DFT results

We ran r2SCAN on AuNi₃ (I4/mmm) (remark: doubtful) and found that its volume of the conventional unit cell is 196.7 Å³ and its number of atoms in the cell is 16.

We ran r2SCAN+U on Cu₃SiO₄ (I-42m) and found that its volume of the conventional unit cell is 177.1 Å³ and its number of formula units Z is 2.